Calculated properties

LaCu4Au8 in I4/mmm, tetragonal
functional: DFT-r2SCAN
ηQ(La): 0.00
Vzz at the Cu nucleus: 2.96 ×10²¹ V/m²
ηQ(Cu): 0.56

Ge3AsP2 in C2/m, monoclinic
functional: r2SCAN+rVV10
atomic volume: 22.2 Å³ per atom

CsLa3CBr6 in C2/m
functional: r2SCAN+rVV10
calculated minimum vertical gap between the valence and conduction bands: 0.57 eV

Cu3Se2 in R3m
functional: DFT-r2SCAN
imaginary part of the interband dielectric function at 0.5 eV: 20
imaginary part of the interband dielectric function at 0.75 eV: 13
imaginary part of the interband dielectric function at 1 eV: 4.5
imaginary part of the interband dielectric function at 1.25 eV: 2.5
imaginary part of the interband dielectric function at 1.5 eV: 1.3
imaginary part of the interband dielectric function at 2 eV: 1.9